Simulation summary

crystal	symmetry	system	method	WF [eV]
orthorhombic Ag2 Ge1 In1 Sr1(011) slab	No. 44	half a plane of Sr termination above In	r2SCAN	2.91